Simulation summary

| compound | space group | system | theory | result |
|---|---|---|---|---|
| orthorhombic NbNiSi | #62 | element: Ni | r2SCAN, harmonic, at constant volume | CV(298 K) from r2SCAN harmonic phonons 65.4 J/(mol K) |
| hexagonal SrCa₂Zn₆ | #191 | - | DFT (r2SCAN) | ΔE_hull 29 meV/atom; cohesion energy 1.91 eV/atom; N(EF) 0.60 per eV per atom; Sommerfeld parameter γ from the bare DOS at EF 12.78 mJ/(mol K²); density 4.56 g/cm³ |
| tetragonal ordered Hf₀.₅Zr₄.₅Zn | #123 | - | DFT (r2SCAN) | ΔE_hull 58 meV/atom; cohesion energy 5.10 eV/atom; N(EF) 0.97 per eV per atom; Sommerfeld parameter γ from the bare DOS at EF 13.68 mJ/(mol K²); density 7.30 g/cm³; formation energy with SOC -0.058 eV/atom |
| orthorhombic Mg₃MnN₄ | #31 | - | DFT (r2SCAN) | constant-volume heat capacity (Cv, 50 K) 11.2 J/(mol K); constant-volume heat capacity (Cv, 100 K) 44.8 J/(mol K); constant-volume heat capacity (Cv, 200 K) 105.6 J/(mol K); constant-volume heat capacity (Cv, 298 K) 142.4 J/(mol K); constant-volume heat capacity (Cv, 600 K) 181.6 J/(mol K); constant-volume heat capacity (Cv, 1000 K) 192.8 J/(mol K) |